V₂Mn₃Ga (Cmmm, orthorhombic) by r2SCAN + SOC → spin-only magnetisation 0.59 T
PrMo₂SbO₉ (C2/c, monoclinic), 121Sb nuclear gamma resonance (NGR) spectrum by r2SCAN → Sb isomer shift relative to InSb -3.77 mm/s, Sb quadrupole interaction eQV_zz 17.60 mm/s, principal EFG component V_zz at the Sb site -40.1 ×10²¹ V/m², asymmetry parameter of the electric field gradient at Sb 0.04
AcOsSiH (P4/nmm, tetragonal) by HSE06 → theoretical fundamental gap including spin–orbit effects 0.00 eV
Fe₅Sn₇ (I4mm, tetragonal) by r2SCAN → mean density of states in a window of roughly ±0.4 eV centred on E_F 0.517 states/eV per atom, spin polarisation near the Fermi level -17.57 %, highest spin moment of any atom 2.692 Bohr magnetons
BaMgVF₆ (P3̄1c, trigonal) by r2SCAN+U → ΔE_hull 30 meV per atom, calculated density 3.86 g/cm^3
WRh₂ (Pnma, orthorhombic) by r2SCAN → formation energy -0.26 eV per atom
NiVTe₂ (Pmna, orthorhombic) by HSE06 → theoretical energy band gap 0.31 eV
Sc2MgGa (P4/mmm) by r2SCAN → elastic stiffness C11 92.6 GPa, elastic stiffness C12 56.0 GPa, elastic stiffness C13 54.0 GPa, elastic stiffness C33 78.1 GPa, elastic stiffness C44 70.9 GPa, elastic stiffness C66 61.8 GPa